| compound | symmetry | case | functional | remark | CBM depth below vacuum [eV] |
|---|---|---|---|---|---|
| RuGa3(001) | P4_2/mnm | terminated by RuGa over Ga, from the bulk band edges | HSE06 hybrid DFT | - | 3.88 |
| Ba2SbSnP(010) | P2_1/m | 4.6 Å film | HSE06 hybrid DFT | - | 3.09 |
| MgZnSn2As4(110) | I-4 | terminated by As over MgSn, from the bulk band edges | r²SCAN+rVV10 | - | 4.44 |
| SnP2O6F2 | P-3 | two-dimensional structure, 1 layer | HSEsol | - | 3.21 |
| SrCaSi(001) | Pnma | terminated by Sr over Si, from the bulk band edges | HSE06 hybrid DFT | - | 1.71 |
| double perovskite Mn2CrSbO6(001) | - | terminated by Mn2O2 over 2 O, from the bulk band edges | HSE06 hybrid DFT | - | 2.26 |
| ν-samarium borate(010) | - | terminated by O over O and SmB, from the bulk band edges | r2SCAN meta-GGA | 4f levels left out | 1.77 |
| AuBiO2 | - | (001) surface slab, about 12 Å thick (on the ordered crystal's own axes), with Y for the outermost Bi | DFT (PBEsol) | - | 2.67 |